At the PET-OMAD-S (machine-learned potential) level, WSnTe4 (space group Imma) shows a volume of the conventional unit cell (Z = 4) of 751.4 Å³.